Within DFT (r2SCAN), CuF6Ga (space group #148) is found to have a bulk elastic modulus of 52 GPa.